Q: What does r2SCAN meta-GGA give for O12SeY6 (space group R-3)?
A: The vibrational Helmholtz free energy at 50 K is 65 meV/atom, the vibrational Helmholtz free energy at 100 K is 63 meV/atom, the vibrational Helmholtz free energy at 200 K is 55 meV/atom, the vibrational Helmholtz free energy at 298 K is 39 meV/atom, the vibrational Helmholtz free energy at 600 K is -45 meV/atom and the vibrational Helmholtz free energy at 1000 K is -213 meV/atom.